We ran rVV10 on ordered YSc₀.₅In₀.₅N₂ in Cmmm (-3% uniaxial strain along [010], other dimensions held) and found that its strain energy is 12.04 meV atom⁻¹ and its uniaxial normal stress (compression negative) is -9.534 GPa. We ran BEEF-vdW on ordered W₀.₅Mo₀.₅S₂ in P6̄m2 (-2% uniaxial strain along [11-20]) and found that its strain energy is 5.218 meV atom⁻¹ and its uniaxial normal stress (compression negative) is -4.244 GPa. We ran r2SCAN on B1 barium oxide (+1% biaxial strain in the (110) plane, other dimensions held) and found that its strain energy is 1.897 meV atom⁻¹ and its ⟨σ∥⟩ (tension positive) is 1.681 GPa. When SO₃ (sulfur trioxide) in P2₁/c (+2.25% biaxial strain in the (001) plane, other dimensions held) is calculated with rVV10, the strain energy is 2.012 meV atom⁻¹ and the ⟨σ∥⟩ (tension positive) is 0.997 GPa. When BiGaMg₂O₆ in R3 (-4.5% biaxial strain in the (10-10) plane) is calculated with SevenNet-l3i5 (machine-learned potential), the strain energy is 38.51 meV atom⁻¹ and the ⟨σ∥⟩ (tension positive) is -12.38 GPa. When MnNa₂Se₄Sn in I4̄ (+2.4% uniaxial strain along [001]) is calculated with PET-OMat-S (machine-learned potential) (remark: doubtful: it relaxed to a cell whose proportions differ from the given one's by over 8%), the strain energy is 0.241 meV atom⁻¹ and the uniaxial normal stress (compression negative) is 0.113 GPa. When MoPd₄ in R3̄m (-0.75% biaxial strain in the (0001) plane) is calculated with SevenNet-0 (machine-learned potential), the strain energy is 1.746 meV atom⁻¹ and the ⟨σ∥⟩ (tension positive) is -2.482 GPa. We ran HSE06 on W5Co in Cmmm (-0.75% uniaxial strain along [100]) (remark: doubtful) and found that its strain energy is 1.072 meV atom⁻¹ and its uniaxial normal stress (compression negative) is -3.115 GPa. We ran LDA on Cs3RbOI2 in Immm (-1% biaxial strain in the (001) plane) and found that its strain energy is 1.044 meV atom⁻¹ and its ⟨σ∥⟩ (tension positive) is -0.388 GPa. We ran r2SCAN on LaOSe₂Te in P4/nmm (+1.5% biaxial strain in the (001) plane) (remark: doubtful) and found that its strain energy is 5.401 meV atom⁻¹. We ran r2SCAN on ordered Cd₀.₅Hg₀.₅Se in Cm (+1.5% biaxial strain in the (001) plane) and found that its strain energy is 2.289 meV atom⁻¹ and its ⟨σ∥⟩ (tension positive) is 0.830 GPa. We ran rVV10 on Al₂SrTe₄ in I422 (-2.25% biaxial strain in the (001) plane) and found that its strain energy is 5.953 meV atom⁻¹ and its ⟨σ∥⟩ (tension positive) is -1.301 GPa. We ran PET-OMat-S (machine-learned potential) on InNi₃ in P6₃/mmc (-2.4% uniaxial strain along [1-100], other dimensions held) and found that its strain energy is 5.223 meV atom⁻¹ and its uniaxial normal stress (compression negative) is -5.569 GPa. When monoclinic cadmium metasilicate (+2% uniaxial strain along [010]) is calculated with PET-OMat-S+D3(BJ) (machine-learned potential), the strain energy is 2.436 meV atom⁻¹ and the uniaxial normal stress (compression negative) is 3.014 GPa. When As₂SSe₂ in R3̄m (-2.25% biaxial strain in the (0001) plane, other dimensions held) is calculated with rev-vdW-DF2, the strain energy is 11.13 meV atom⁻¹ and the ⟨σ∥⟩ (tension positive) is -3.631 GPa. We ran MACE-MPA-0 (machine-learned potential) on Al₈Au in I4/mmm (+1.5% biaxial strain in the (100) plane) and found that its strain energy is 1.989 meV atom⁻¹ and its ⟨σ∥⟩ (tension positive) is 1.320 GPa.